Simulation summary

crystal, space group, case, theory, remark, result
PtTiSi(110), "F-43m, #216", 6.3-Å-thick slab, rev-vdW-DF2, doubtful: it includes the strain energy of another functional's geometry, surface energy σ 2.34 J/m^2
NaCl-type SrS, -, +1% axial strain along [001] at fixed cross-section, PBE, doubtful, electron effective mass 0.40 m0
Li4Cr2RuO7, P1, -, r2SCAN+rVV10, -, calculated density 4.80 g/cm^3; energy relative to competing phases 37 meV per atom; atomization energy per atom 5.03 eV/atom
rock-salt CaSe, Fm-3m, +2% uniaxial strain along [001], PBEsol, -, longitudinal sound speed in the polycrystalline material 4.939 km/s; v_t (polycrystal) 2.959 km/s; θ_D^el 330.9 K
Mn3Ni2F10, "C2/m, #12", -, PBE, -, magnetization M 0.73 μB per atom
matlockite-type SrFI, -, with the lattice vectors of BaFI, LDA, -, electron effective mass 0.28 m0
HfZrBSi, P4/mmm, -, MACE-MPA-0 (machine-learned potential), -, lowest ω_opt(Γ) (< 0 if imaginary) 91.85 cm⁻¹
Al2RhTi, "P4/mmm, #123", -, PBEsol, -, "elastic modulus C13 119.6 GPa; elastic modulus C33 217.9 GPa; elastic modulus C44 111.2 GPa; ħω_p (directional average) 4.809 eV; unscreened plasma energy in the basal plane 5.187 eV; bare c-axis plasma frequency ω_p,c 3.944 eV"